BaSn2Sb2 (space group P-3m1) by PET-MAD-S 1.6 (machine-learned potential) -> elastic constant C11 42.64 GPa, elastic constant C12 46.13 GPa, elastic constant C13 18.99 GPa, elastic constant C33 41.56 GPa, elastic constant C44 15.90 GPa
SnMgS2 (space group I4_1/amd) by HSE06 hybrid DFT -> calculated band gap 0.58 eV
GaInScN3 (space group P3m1) by HSE06 hybrid DFT -> calculated band gap 2.88 eV
CdSbO2Br (space group P2_1/m) by HSE06 hybrid DFT -> calculated band gap 3.05 eV
CdCl2 (space group R-3m), sheet, 3 layers by HSE06 hybrid DFT -> surface ionization energy 8.90 eV
AlAsO4 (aluminum arsenate) (space group I-4) by HSE06 hybrid DFT -> calculated band gap 6.61 eV
Ta4SiP (space group P4/mcc) by anisotropic Eliashberg theory in PBEsol -> superconducting temperature by anisotropic Eliashberg theory 3.7 K
NbS2Cl2 (space group C2/m), sheet, 1 layer by rev-vdW-DF2 -> cleavage energy 0.27 J/m2
LiInSe2 (space group R-3m) by DFT (PBEsol) -> shear modulus (Hill average) 30.22 GPa, Young's modulus (Hill average) 74.07 GPa, elastic constant C11 103.4 GPa, elastic constant C12 29.04 GPa, elastic constant C13 21.35 GPa
Ta2P (space group Pnnm) by r2SCAN, from the optical spectrum -> plasma energy of the free electrons 2.69 eV
Ru2CdO4 (space group I4_1/amd) by r2SCAN meta-GGA -> net magnetic moment 0.29 μB/atom
KCsTeS2 (space group Cmc2_1) by r2SCAN+rVV10 -> volume 32.7 Å³/atom